r²SCAN gives rhombohedral cesium rhenium chloride (CsReCl₆) (R-3m) (remark: another spin order may be lower) a magnetic moment of 2.0 μB/formula unit. r²SCAN predicts that monoclinic Li₄Ge₇O₁₆ (P2/m) has a magnetic moment of 0.00 μB per formula unit. r2SCAN+U gives Mg2VO4 (P4122) (remark: the magnetic order is undecided) a magnetic moment of 1.00 μB per formula unit. r2SCAN+rVV10 predicts that tetragonal nickel palladium telluride (NiPd₃Te₄) (I-42m) has a total spin moment of 0.00 μB per formula unit. HSEsol gives tetragonal TiAg₈ intermetallic (I4/mmm) (remark: doubtful: the run may have ended in a false, metastable or unconverged electronic or spin state; another spin order may be lower) a total magnetic moment of 1.80 μB per formula unit. r²SCAN gives cubic potassium strontium silicide (K₂SrSi₄) (P2₁3) a magnetic moment of 0.00 μB per formula unit. HSE gives tetragonal Np₂Rh₂Sn intermetallic (P4/mbm) (remark: other calculations of this phase find no net moment) a total spin moment of 7.44 μB/formula unit. r2SCAN+U gives tetragonal barium lanthanum iron oxide (BaLaFeO₄) (I4mm) a net magnetic moment of 0.00 μB per formula unit. r²SCAN gives rhombohedral barium strontium vanadium oxide (BaSr₂V₂O₈) (R-3m) a net magnetic moment of 0.00 μB per formula unit. r²SCAN gives monoclinic PdNi₅ intermetallic (C2/m) (remark: another spin order may be lower) a net magnetic moment of 4.08 μB per formula unit. r2SCAN+rVV10 gives K2HgGeTe4 (I-42m) a net magnetic moment of 0.00 μB per formula unit. r²SCAN gives trigonal titanium gold carbide (Ti₂Au₂C) (P-3m1) a total magnetic moment of 0.00 μB per formula unit. GGA-PBE predicts that cubic cesium molybdenum zinc fluoride (Cs₂MoZnF₆) (Fm-3m) (remark: another spin order may be lower) has a net moment of 2.0 μB/formula unit. r2SCAN+rVV10 gives Ca2Rh2As (Fdd2) a magnetic moment per formula unit of 0.00 μB. r²SCAN predicts that orthorhombic MgFeGa intermetallic (Cmcm) has a total spin moment of 0.00 μB/formula unit. r²SCAN predicts that hexagonal gadolinium nickel aluminum germanide (Gd₃NiAl₃Ge₂) (P-62m) (remark: another spin order may be lower) has a magnetic moment of 22.41 μB per formula unit. r2SCAN+rVV10 gives monoclinic cobalt rhodium telluride (CoRh₂Te₆) (C2/m) a total magnetic moment per formula unit of 0.00 μB. WC predicts that L12-ordered Fe₃Pd has a total magnetic moment of 8.27 μB per formula unit. AM05 predicts that orthorhombic FePdNi intermetallic (Amm2) (remark: another spin order may be lower) has a total spin moment of 3.85 μB/formula unit. r2SCANh predicts that tetragonal Zn₇Mg₈GeSi₁₆As₃₂ (I-4) has a magnetic moment of 0.00 μB per formula unit. WC predicts that cubic SbRuO₃ (Pm-3m) (remark: doubtful; another spin order may be lower) has a net moment per formula unit of 1.03 μB. AM05 gives hexagonal VZn₃ intermetallic (P6₃/mmc) (remark: another spin order may be lower) a magnetic moment of 0.58 μB per formula unit. r²SCAN gives hexagonal TmAgPb intermetallic (P-62m) (remark: 4f moments left out) a M_tot of 0.00 μB per formula unit. r²SCAN predicts that monoclinic VNb₃As₄Te₄ (C2) (remark: another spin order may be lower) has a magnetic moment of 2.02 μB per formula unit.